DFT results

Q: What does PET-MAD-S 1.6 (machine-learned potential) give for In3Ga2N5 (Imm2) (remark: without LO-TO splitting)?
A: The maximum zone-center phonon frequency (no LO-TO splitting) is 661 cm-1.

Task: estimate the GGA-PBEsol result for TiNbC2 (P-6m2).
Answer: ρ 5.533 g/cm3, mean nearest-neighbor separation 2.096 Å, unit cell dimension a 3.631 Å, c 4.331 Å and average distance from the Nb site to its 4 nearest neighbors 2.114 Å

Q: What does DFT-LDA give for Pb3Sn2SeTe4 (R-3m)?
A: The lowest Γ-point phonon frequency excluding acoustic modes (imaginary reported as negative) is 13.45 cm-1.

Q: What does r2SCAN meta-GGA give for NiGaCr4S8 (F-43m)?
A: The electron effective mass is 1.10 m_0.